First-principles data

Formula & Space group & System & Method & Remark & Result \\
\hline
tetragonal Ti2SiPTe2 & P-4m2 & - & PBEsol+DMFT & - & γel 5.664 mJ/(mol K²) \\
cubic Ga16Ir7Zr6 & Fm-3m & - & DFT-r2SCAN & - & energy above the ground-state hull 54 meV atom⁻¹; cohesive energy per atom 5.14 eV per atom; DOS at the Fermi level 0.49 per eV per atom; bare electronic specific heat coefficient γ 33.6 mJ/(mol K²); crystal density 10.64 g/cm^3; formation energy with SOC -0.667 eV per atom \\
cubic Ru7Rh & Fm-3m & - & PBEsol+DMFT & - & γel 23.784 mJ/(mol K²) \\
cubic In2Ni6C & Fm-3m & (111) facet, 4.3 Å film & PBEsol+DMFT & - & γel 13.815 mJ/(mol K²) \\
orthorhombic MoNb2Ge6 & C222 & - & DFT-r2SCAN & - & energy above the ground-state hull 36 meV atom⁻¹; cohesive energy per atom 4.87 eV per atom; DOS at the Fermi level 0.29 per eV per atom; bare electronic specific heat coefficient γ 6.21 mJ/(mol K²); crystal density 8.38 g/cm^3 \\
tetragonal Ni15TaSb4 & P4/mmm & - & DFT-r2SCAN & - & energy above the ground-state hull 36 meV atom⁻¹; cohesive energy per atom 4.53 eV per atom; DOS at the Fermi level 0.68 per eV per atom; bare electronic specific heat coefficient γ 32.2 mJ/(mol K²); crystal density 10.29 g/cm^3; formation energy with SOC -0.133 eV per atom \\
Co7Ir3 & C2/m & - & DFT-r2SCAN & - & energy above the ground-state hull 37 meV atom⁻¹; cohesive energy per atom 5.41 eV per atom; DOS at the Fermi level 0.82 per eV per atom; bare electronic specific heat coefficient γ 19.4 mJ/(mol K²); crystal density 13.46 g/cm^3; formation energy with SOC 0.034 eV per atom \\
Ba4Ir3NbO12 & R-3m & - & DFT-r2SCAN & - & vibrational contribution to the entropy at 50 K 44 J/(mol K); vibrational contribution to the entropy at 100 K 142 J/(mol K); vibrational contribution to the entropy at 200 K 326 J/(mol K); vibrational contribution to the entropy at 298 K 472 J/(mol K); vibrational contribution to the entropy at 600 K 780 J/(mol K); vibrational contribution to the entropy at 1000 K 1024 J/(mol K) \\
orthorhombic Ru6FeTa5 & Immm & - & DFT-r2SCAN & - & energy above the ground-state hull 37 meV atom⁻¹; cohesive energy per atom 7.21 eV per atom; DOS at the Fermi level 0.44 per eV per atom; bare electronic specific heat coefficient γ 12.6 mJ/(mol K²); crystal density 14.11 g/cm^3; formation energy with SOC -0.362 eV per atom \\
tetragonal Al2Ir2FeMnNb2 & P-4m2 & -0.75% biaxial strain in the (001) plane & PBEsol+DMFT & - & γel 29.000 mJ/(mol K²) \\
orthorhombic W4O14P & P212121 & - & r2SCAN+U & - & energy above the ground-state hull 0.0 meV atom⁻¹; DOS at the Fermi level 0.06 per eV per atom; bare electronic specific heat coefficient γ 2.9 mJ/(mol K²); crystal density 6.31 g/cm^3; N(EF) with SOC 0.07 per eV per atom \\
orthorhombic In3MoNb2Hf6 & Cmmm & - & PBEsol+DMFT & - & γel 19.68 mJ/(mol K²) \\
amorphous Zr68P19Si8Pt5 & - & - & DFT-r2SCAN & a learned potential made the glass & phonon entropy at room temperature 3.93 k_B per atom; zero-point energy 34.0 meV atom⁻¹ \\
GaB4P4Sb & I-4 & - & DFT-r2SCAN & - & min. optical phonon freq. at Γ (imag. as negative) 172.9 cm-1; mean linear expansion coefficient α at room temperature 3.850 ppm/K; Gruneisen gamma at room temperature 0.779; CP(T = 300 K) 172.0 J/(mol K); entropy at 298.15 K 147.5 J/(mol K) \\
monoclinic Sr5BaO6 & C2/m & - & r2SCAN, harmonic & - & r2SCAN ratio of the top to the bottom of the first phonon gap (1 if gapless) 1; zero-point vibrational energy (ZPVE) from the r2SCAN meta-GGA 39.1 meV atom⁻¹; r2SCAN vibrational entropy at 298 K 347 J/(mol K) \\
MoNi3 & Pmmn & -2.4% biaxial strain in the (010) plane & PBEsol+DMFT & - & γel 12.364 mJ/(mol K²) \\
hexagonal W4Hf9Se & P63/mmc & - & DFT-r2SCAN & - & energy above the ground-state hull 6 meV atom⁻¹; cohesive energy per atom 6.81 eV per atom; DOS at the Fermi level 0.73 per eV per atom; bare electronic specific heat coefficient γ 23.9 mJ/(mol K²); crystal density 14.13 g/cm^3; formation energy with SOC -0.262 eV per atom \\
Ca2BiGaO6 & P21/c & - & DFT-r2SCAN & - & vibrational contribution to the entropy at 50 K 11 J/(mol K); vibrational contribution to the entropy at 100 K 48 J/(mol K); vibrational contribution to the entropy at 200 K 134 J/(mol K); vibrational contribution to the entropy at 298 K 207 J/(mol K); vibrational contribution to the entropy at 600 K 362 J/(mol K); vibrational contribution to the entropy at 1000 K 485 J/(mol K) \\
orthorhombic VCr2MnO8 & Cmmm & - & r2SCAN+U & - & energy above the ground-state hull 46 meV atom⁻¹; DOS at the Fermi level 0.18 per eV per atom; bare electronic specific heat coefficient γ 5.2 mJ/(mol K²); crystal density 4.90 g/cm^3 \\
orthorhombic zinc monoarsenide (ZnAs) & Pbca & - & first-order quasi-harmonic phonons in HSE06 (with r2SCAN's k-mesh correction) & - & αL (directional avg., 300 K, HSE06) 11.5 ppm/K; mean αL (HSE06, 300–1000 K) 12.0 ppm/K; HSE06 Grüneisen parameter γ at room temperature 1.19; isochoric temperature derivative of pressure at room temperature from the HSE06 hybrid functional 2.37 MPa/K; Reuss bound on the bulk modulus at room temperature calculated with the HSE06 hybrid functional 66.5 GPa; HSE06 isobaric heat capacity at room temperature 48.0 J/(mol K) \\
hexagonal RhHfGe & P-62m & (10-10) facet, 5.7 Å film & PBEsol+DMFT & - & γel 5.628 mJ/(mol K²) \\
orthorhombic Ga4Ba7Ge9 & Fmm2 & - & DFT-r2SCAN & - & energy above the ground-state hull 2 meV atom⁻¹; cohesive energy per atom 3.68 eV per atom; DOS at the Fermi level 0.37 per eV per atom; bare electronic specific heat coefficient γ 17.6 mJ/(mol K²); crystal density 5.47 g/cm^3 \\
rhombohedral cobalt metastannate (CoSnO3) & R-3 & - & r2SCAN+U & - & vibrational contribution to the entropy at 50 K 4.5 J/(mol K); vibrational contribution to the entropy at 100 K 20.5 J/(mol K); vibrational contribution to the entropy at 200 K 59.5 J/(mol K); vibrational contribution to the entropy at 298 K 94.0 J/(mol K); vibrational contribution to the entropy at 600 K 169.5 J/(mol K); vibrational contribution to the entropy at 1000 K 230.5 J/(mol K) \\
AgCuAl2 & Pmmm & - & PET-OMAD-S (machine-learned potential) & - & min. optical phonon freq. at Γ (imag. as negative) 68.76 cm-1; mean linear expansion coefficient α at room temperature 27.23 ppm/K; Gruneisen gamma at room temperature 3.324; CP(T = 300 K) 99.88 J/(mol K); entropy at 298.15 K 126.52 J/(mol K) \\
trigonal PtVS2Se2 & P3m1 & - & PBEsol+DMFT & - & γel 34.104 mJ/(mol K²) \\
Ru6Al2GaB6 & C2/m & - & PBEsol+DMFT & - & γel 12.29 mJ/(mol K²) \\
amorphous Si0.186C0.733N0.081:H (14 at.% H, ρ = 2.438 g/cm³) & - & - & r2SCAN+rVV10 & a learned potential made the glass & phonon entropy at room temperature 0.856 k_B per atom; zero-point energy 163 meV atom⁻¹ \\
amorphous C:H (30 at.% H, ρ = 1.951 g/cm³) & - & - & r2SCAN+rVV10 & a learned potential made the glass & phonon entropy at room temperature 0.660 k_B per atom; zero-point energy 209 meV atom⁻¹ \\
Fe5Zn2Si & Cmmm & - & PBEsol+DMFT & not the ground state & γel 130.96 mJ/(mol K²) \\
cubic Cr4MnMgSe8 & F-43m & - & DFT-r2SCAN & - & vibrational contribution to the entropy at 50 K 38 J/(mol K); vibrational contribution to the entropy at 100 K 137 J/(mol K); vibrational contribution to the entropy at 200 K 315 J/(mol K); vibrational contribution to the entropy at 298 K 440 J/(mol K); vibrational contribution to the entropy at 600 K 675 J/(mol K); vibrational contribution to the entropy at 1000 K 851 J/(mol K) \\
Zr5Ti & Amm2 & - & DFT-r2SCAN & - & energy above the ground-state hull 47 meV atom⁻¹; cohesive energy per atom 5.48 eV per atom; DOS at the Fermi level 0.80 per eV per atom; bare electronic specific heat coefficient γ 11.28 mJ/(mol K²); crystal density 6.20 g/cm^3 \\
beta-ThNa2F6 & - & - & DFT-r2SCAN & - & vibrational contribution to the entropy at 50 K 25.2 J/(mol K); vibrational contribution to the entropy at 100 K 75.6 J/(mol K); vibrational contribution to the entropy at 200 K 174.6 J/(mol K); vibrational contribution to the entropy at 298 K 249.3 J/(mol K); vibrational contribution to the entropy at 600 K 396.0 J/(mol K); vibrational contribution to the entropy at 1000 K 508.5 J/(mol K) \\